Within r2SCAN, NiYGe2 (Immm, no. 71) is found to have a theoretical density of 6.95 g/cc, an energy relative to the most stable decomposition products of 14 meV per atom, a cohesive energy Ec of 4.86 eV atom⁻¹ and a density of states at the Fermi level of 0.37 per eV per atom. Within r2SCAN, CoReF6 (R-3) is found to have a theoretical density of 5.80 g/cc and a cohesive energy Ec of 4.49 eV atom⁻¹. Within r2SCAN, PaCsO3 (P6_3/mmc, no. 194) is found to have a theoretical density of 6.77 g/cc, an energy relative to the most stable decomposition products of 67 meV per atom and a cohesive energy Ec of 6.35 eV atom⁻¹. IBr (Cmcm, no. 63) was studied in optB86b-vdW, where its theoretical density equals 4.73 g/cc and its energy relative to the most stable decomposition products equals -20 meV per atom. Measurements on IBr (Cmc21) find a density of 4.42 g/cm³ (298 K). Within r2SCAN+rVV10, Ti2O3(OH)2·2H2O (Fmm2, no. 42) is found to have a theoretical density of 2.68 g/cc, an energy relative to the most stable decomposition products of 65 meV per atom and a cohesive energy Ec of 4.85 eV atom⁻¹. Within r2SCAN+rVV10, Cd2P2Se6 (R-3, no. 148) is found to have a theoretical density of 5.08 g/cc, an energy relative to the most stable decomposition products of -85 meV per atom and a cohesive energy Ec of 3.00 eV atom⁻¹. When Cd2P2Se6 (R-3) is measured, the density is 5.2 g/cm³ (rhombohedral, calculated from X-ray cell). Ni2ScB2 (I4/mmm, no. 139) was studied in r2SCAN+rVV10, where its theoretical density equals 6.08 g/cc, its energy relative to the most stable decomposition products equals 17 meV per atom, its cohesive energy Ec equals 5.95 eV atom⁻¹ and its density of states at the Fermi level equals 0.62 per eV per atom. Within r2SCAN+U, In4V3ReO14 (R-3m) is found to have a theoretical density of 6.96 g/cc. Within r2SCAN, BaLiSb (Pnma, no. 62) is found to have a theoretical density of 4.75 g/cc, an energy relative to the most stable decomposition products of 10 meV per atom and a cohesive energy Ec of 3.19 eV atom⁻¹. Pd2Na6As (P-62m, no. 189) was studied in r2SCAN, where its theoretical density equals 3.67 g/cc, its energy relative to the most stable decomposition products equals 158 meV per atom, its cohesive energy Ec equals 2.10 eV atom⁻¹ and its density of states at the Fermi level equals 0.22 per eV per atom. Within r2SCAN, PbHgBa (P-6m2, no. 187) is found to have a theoretical density of 8.93 g/cc, an energy relative to the most stable decomposition products of 31 meV per atom, a cohesive energy Ec of 2.39 eV atom⁻¹ and a density of states at the Fermi level of 0.07 per eV per atom. Within r2SCAN, Zn2CuRh (Fm-3m, no. 225) is found to have a theoretical density of 9.56 g/cc, a cohesive energy Ec of 3.38 eV atom⁻¹ and a density of states at the Fermi level of 0.39 per eV per atom. Be3P2 (Ia-3, no. 206) was studied in r2SCAN+rVV10, where its theoretical density equals 2.24 g/cc, its energy relative to the most stable decomposition products equals 28 meV per atom and its cohesive energy Ec equals 4.05 eV atom⁻¹. Experiment gives it a density of 2.25 g/cm³ (α). ZrTe (P-6m2, no. 187) was studied in r2SCAN+rVV10, where its theoretical density equals 7.55 g/cc, its energy relative to the most stable decomposition products equals -50 meV per atom, its cohesive energy Ec equals 5.28 eV atom⁻¹ and its density of states at the Fermi level equals 0.12 per eV per atom. Within r2SCAN+D4, BN2S2OF7 (P2_1/m, no. 11) is found to have a theoretical density of 2.45 g/cc and an energy relative to the most stable decomposition products of 256 meV per atom. Within r2SCAN, Tl3VO4 (R3m) is found to have a theoretical density of 7.67 g/cc and a cohesive energy Ec of 4.46 eV atom⁻¹.